Compound	Space group	Method	Result
HfZrSeO$_{5}$	Pm	r2SCAN+D3(BJ)	unit cell volume 105.9 Å³; number of formula units Z 1
La$_{5}$Si$_{2}$Bi$_{2}$	Cmce	r2SCAN+rVV10	unit cell volume (36 atoms) 1113 Å³
CoZrI$_{5}$F	P1	r2SCAN+U	unit cell volume 302.7 Å³; number of atoms in the cell 8
La$_{5}$Bi$_{3}$	P6$_{3}$/mcm	revPBE	unit cell volume 572.7 Å³; number of atoms in the cell 16; volume per atom 35.79 Å³